First-principles data

| formula | space group | theory | minimum Cu–Al interatomic distance [angstrom] | minimum W–Al interatomic distance [angstrom] |
|---|---|---|---|---|
| WCuAl2 | Cmmm | r²SCAN | 2.71 | 2.71 |